Simulation summary

CaPbHf2O6 (space group P4/mmm); PBEsol; volume of the conventional unit cell (10 atoms): 136.2 Å³; volume per atom: 13.62 Å³
Sc6N2H7 (space group P-31m); r²SCAN; volume of the conventional unit cell: 149.7 Å³; number of formula units Z: 1
ordered MnFe2Al1.5In1.5 (space group I4/mmm); r²SCAN (remark: doubtful: it relaxed to a cell whose proportions differ from the given one's by over 8%); volume of the conventional unit cell: 364.1 Å³; number of atoms in the cell: 24
Sr2GeS3 (space group C2/c); r²SCAN; volume of the conventional unit cell (24 atoms): 620.3 Å³; volume per atom: 25.85 Å³